{"formula": "Li2MgCd", "sg": "Fm-3m", "xc": "r2SCAN", "mean ε2 of the transitions between bands from 800 to 2500 nm": 14.0, "mean absorption of a small sphere in water from 700 to 1350 nm [μm² per μm³]": 3.7, "mean absorption of a small sphere in water from 400 to 700 nm [μm² per μm³]": 15.5}